1. Na3As-type Rb3Sb: r2SCAN + spin-orbit coupling (remark: The undoped crystal's own electrons and holes change the coefficient by 10 μV/K or more up to 10¹⁹ per cm³ at 600 K and up to 10²⁰ at 900 K, and the second set's often at heavier doping and lower temperature too. Those values, of which some even have their sign reversed, hang on the gap, and on giving electrons and holes the same relaxation time. r2SCAN usually makes a gap too narrow. HSE06 gives these bands a gap of 0.59 eV) undoped Seebeck coefficient (a, 300 K) -615 μV/K, undoped Seebeck coefficient (a, 600 K) -300 μV/K, undoped Seebeck coefficient (a, 900 K) -212 μV/K, undoped Seebeck coefficient (c, 300 K) -613 μV/K, undoped Seebeck coefficient (c, 600 K) -302 μV/K, undoped Seebeck coefficient (c, 900 K) -217 μV/K
2. Al5Mn2V in I4/mmm: r2SCAN magnetic moment 0.58 μB/atom
3. BeMg3S2Se2 in R3m: r2SCAN volume 22.2 Å³/atom
4. Mg3Si2Sr in C2/m: r2SCAN highest phonon frequency 367 cm-1, mean phonon frequency 197 cm-1, Debye temperature of the mean phonon frequency 379 K, widest phonon gap 22 cm-1, zero point energy 36.7 meV/atom, isochoric specific heat at 298 K 0.635 J/(g K)